Within r2SCAN + SOC, cubic perovskite RbZnF3 in Pm-3m is found to have a r2SCAN gap with the coupling of 4.65 eV.
Cs2CuCl5 in I4mm was studied in r2SCAN + SOC, where its r2SCAN gap with the coupling equals 0.38 eV.
trigonal MgGeF6 in #149 was studied in r2SCAN + SOC, where its r2SCAN gap with the coupling equals 7.02 eV.
KReO2F4 in P-421m was studied in r2SCAN + SOC, where its r2SCAN gap with the coupling equals 3.70 eV.